First-principles data

[DFT-r2SCAN] orthorhombic In2PdPt2ZnZr3 [Amm2, #38]: partial DOS of Zr 4d states at E_F per eV and Zr atom = 0.43, partial DOS of Pd 4d states at E_F per eV and Pd atom = 0.10, partial DOS of Pt 5d states at E_F per eV and Pt atom = 0.12, partial DOS of Zn 3d states at E_F per eV and Zn atom = 0.005, partial DOS of In 5s states at E_F per eV and In atom = 0.018, partial DOS of In 5p states at E_F per eV and In atom = 0.23
[GW (G₀W₀@HSE06)] orthorhombic AlCuHg2Te4 [Pmn21, #31], -1% [100] uniaxial strain: computed energy gap = 0.90 eV
[r2SCAN+rVV10 shifted to the HSE06 gap] monoclinic AcCa2KSe4 [P2/m, #10]: n(0) = 2.26, optical dielectric constant = 5.09, real part of the complex refractive index at 589 nm = 2.39, long-wavelength Δn = 0.059, 589 nm birefringence = 0.074, absorption threshold for vertical transitions at α = 1 μm⁻¹ = 3.24 eV
[DFT-r2SCAN] orthorhombic Ba3Si4Sr [Pmm2, #25]: magnetization M = 0.00 μ_B/atom